| crystal | space group | system | theory | remark | result |
|---|---|---|---|---|---|
| Ni2Ge(BO3)2 | R-3 | - | r2SCAN+U+rVV10 | - | principal component of the electric field gradient at the nickel site 0.92 ×10²¹ V/m²; η_Q(Ni) 0.01; magnitude of e²qQ/h at the Ni site 3.60 MHz; Ni NQR frequency ν_NQR (highest line) 1.80 MHz; principal component of the electric field gradient at the germanium site -2.88 ×10²¹ V/m²; η_Q(Ge) 0.00 |
| Ba2Ru3O10 | C2/m | - | r²SCAN | - | one-dimensional rms displacement of Ba atoms at 298 K 0.089 angstrom; one-dimensional rms displacement of Ru atoms at 298 K 0.063 angstrom; one-dimensional rms displacement of O atoms at 298 K 0.092 angstrom |
| CaIn2Ir4Sn4 | - | (001)-oriented film, ~14 Å thick, indexed on the ordered crystal's axes | GGA-PBEsol | - | density of states N(E) averaged over approximately E_F ± 0.2 eV 0.444 states/eV per atom |
| Ba2Sr2La2Cu6O13 | Fmm2 | - | HSE | - | highest Cu on-site moment magnitude within atom-centered spheres 0.69 Bohr magnetons |
| melt-quenched amorphous Si0.76Ga0.24O1.88 | - | - | r2SCAN+rVV10 | a learned potential made the glass | mass density ρ_m 2.73 g cm⁻³ |
| Cu2SiSe3 | Cc | - | HSE06 with spin–orbit coupling | - | thermoelectric power of the undoped crystal at 900 K -386 uV/K |
| Ti8CuRuRh2 | I4/mmm | - | PET-MAD-S 1.6 (machine-learned potential) | - | lowest optical phonon frequency at Γ (imaginary shown as negative) 103.9 cm^-1 |
| AlF3 (10-11) covered by LiNbO2 (0001) | - | - | r2SCAN+rVV10 | - | work of separation W_sep 0.49 J/m2; shortest interatomic distance across the interface 1.91 angstrom; interfacial dipole shift -3.06 eV |
| Eu6ReO12 | R-3 | - | r²SCAN | - | magnetization 1.56 T; spin polarization ratio at the Fermi level 100 % |
| Cd4ZnS3Se2 | Cm | - | GGA-PBEsol | - | B_0 60 GPa |
| AuRhSe2 | R-3m | - | r²SCAN | - | average Au Bader charge 0.04 e; average Rh Bader charge 0.38 e; average Se Bader charge -0.21 e |
| Zr5NbC5 | C2/m | S in dilute solid solution | r²SCAN | - | E_sol(S_C) -2.47 eV; enthalpy of solution of S substituting for C at the solubility limit 1.10 eV; change in supercell volume on replacing one carbon atom with sulfur 11.2 Å^3 |
| GaAlTe2 | P-6m2 | - | HSE06 with spin–orbit coupling | - | intrinsic Seebeck coefficient at 600 K with DOS scattering 594 uV/K; intrinsic Seebeck coefficient at 900 K with DOS scattering 375 uV/K |
| Ba2Pd3P3 | Immm | - | r²SCAN | - | C44 39.6 GPa; C55 45.9 GPa; C66 45.0 GPa |
| (310) W2Ni3Pt4 surface | C2/m | - | r²SCAN | - | r2SCAN molecular adsorption energy of H2S -1.00 eV |
| Ta3W13 | Amm2 | - | r²SCAN | - | imaginary dielectric function ε_2 (interband only) at 3 eV 20; imaginary dielectric function ε_2 (interband only) at 5 eV 19 |